Computed values

Na₃MgHP₂O₈ (P1̄, No. 2) / r2SCAN / absolute value of the nuclear quadrupole coupling constant of hydrogen 0.024 MHz / highest H NQR frequency 0.023 MHz / main component Vzz of the EFG tensor at P 1.98 ×10²¹ V/m² / P quadrupolar asymmetry parameter ηQ 0.23
K₃Sc₃TiS₈ (R3̄m, No. 166) / r2SCAN / absolute value of the nuclear quadrupole coupling constant of scandium 3.38 MHz / highest Sc NQR frequency 0.678 MHz / main component Vzz of the EFG tensor at Ti 0.144 ×10²¹ V/m² / Ti quadrupolar asymmetry parameter ηQ 0.00 / absolute value of the nuclear quadrupole coupling constant of titanium 0.861 MHz / highest Ti NQR frequency 0.185 MHz
Sr₂HfVO₆ (C2/m, No. 12) / r²SCAN+U / absolute value of the nuclear quadrupole coupling constant of hafnium 704 MHz / highest Hf NQR frequency 150 MHz / main component Vzz of the EFG tensor at V 5.90 ×10²¹ V/m² / V quadrupolar asymmetry parameter ηQ 0.16 / absolute value of the nuclear quadrupole coupling constant of vanadium 7.42 MHz / highest V NQR frequency 1.59 MHz
SrPdAu₁₁ (C2/m, No. 12) / r2SCAN / absolute value of the nuclear quadrupole coupling constant of palladium 80.0 MHz / highest Pd NQR frequency 21.8 MHz
MoCrB₂ (I4₁md, No. 109) / r2SCAN / absolute value of the nuclear quadrupole coupling constant of chromium 4.05 MHz / highest Cr NQR frequency 2.03 MHz
MgCrN₂ (Pna2₁, No. 33) / r2SCAN / absolute value of the nuclear quadrupole coupling constant of chromium 3.37 MHz / highest Cr NQR frequency 1.87 MHz
CrMnP (Pnma, No. 62) / r2SCAN / absolute value of the nuclear quadrupole coupling constant of manganese 21.8 MHz / highest Mn NQR frequency 6.44 MHz / main component Vzz of the EFG tensor at P 2.86 ×10²¹ V/m² / P quadrupolar asymmetry parameter ηQ 0.56
EuHBr (P4/nmm) / r2SCAN / absolute value of the nuclear quadrupole coupling constant of hydrogen 0.0011 MHz / highest H NQR frequency 0.0008 MHz / main component Vzz of the EFG tensor at Br -1.38 ×10²¹ V/m² / Br quadrupolar asymmetry parameter ηQ 0.00 / absolute value of the nuclear quadrupole coupling constant of bromine 10.3 MHz / highest Br NQR frequency 5.16 MHz
LiSr₂PtN₂ (Pmmm, No. 47) / r2SCAN / absolute value of the nuclear quadrupole coupling constant of strontium 63.9 MHz / highest Sr NQR frequency 10.6 MHz
FeRh₂O₆ (P3̄1m, No. 162) / r²SCAN+U / absolute value of the nuclear quadrupole coupling constant of oxygen 4.18 MHz / highest O NQR frequency 1.25 MHz
BaPdSnGe₂ (I4mm, No. 107) / r2SCAN / absolute value of the nuclear quadrupole coupling constant of germanium 45.9 MHz / highest Ge NQR frequency 7.58 MHz
C₁₅H₁₂BrN₃O (P2₁, No. 4) / r²SCAN+rVV10 / absolute value of the nuclear quadrupole coupling constant of bromine 575 MHz / highest Br NQR frequency 287 MHz
TiMo₂S₄ (C2/m, No. 12) / r2SCAN / absolute value of the nuclear quadrupole coupling constant of molybdenum 1.79 MHz / highest Mo NQR frequency 0.514 MHz
SrCa₂Sn₄ (C2/c, No. 15) / r2SCAN / absolute value of the nuclear quadrupole coupling constant of calcium 0.557 MHz / highest Ca NQR frequency 0.119 MHz
LaCuTeSe (P2₁/c, No. 14) / r²SCAN+rVV10 / absolute value of the nuclear quadrupole coupling constant of copper 5.66 MHz / highest Cu NQR frequency 3.10 MHz / main component Vzz of the EFG tensor at Te 23.7 ×10²¹ V/m² / Te quadrupolar asymmetry parameter ηQ 0.50 / main component Vzz of the EFG tensor at Se 7.93 ×10²¹ V/m² / Se quadrupolar asymmetry parameter ηQ 0.50
SrCa₂Pd₉ (R3̄m, No. 166) / r2SCAN / absolute value of the nuclear quadrupole coupling constant of calcium 0.561 MHz / highest Ca NQR frequency 0.120 MHz